First-principles data

WC predicts that Pt6CrV (space group P4/mmm, #123) has a magnetic moment of 0.5 μ_B/atom. r²SCAN+rVV10 predicts that La6SbSe3S2 (space group C2/m, #12) has a second-order elastic constant C46 of -13.5 GPa. HSE06 predicts that In2SiO5 (space group Pnnm, #58) has a low-frequency dielectric constant of 7. r²SCAN+rVV10 shifted to the HSE06 gap gives AgLaCaSe3 (space group P21/m, #11) a theoretical absorption edge offset above Eg of 0.79 eV, a photon energy at which the direct absorption coefficient reaches 10 μm⁻¹ of 3.21 eV, an absorption coefficient at 589 nm from direct transitions of 0.58 per μm and an ideal solar cell efficiency for a 0.5 μm thick absorber with direct absorption only of 11.9 %.